Simulation summary

Q: What does r2SCAN+rVV10 give for CaSb4Te7 (P-3m1) (at 300 K)?
A: The frequency below which heat is carried (50%) is 38 cm-1 and the frequency below which heat is carried (90%) is 108 cm-1.

Q: What does r2SCAN give for TiMnCoGe (F-43m) (at 300 K)?
A: The frequency below which heat is carried (50%) is 153 cm-1 and the frequency below which heat is carried (90%) is 267 cm-1.